{"compound": "AgMgSr", "space_group": "Pnma", "method": "r2SCAN", "compression modulus [GPa]": 35}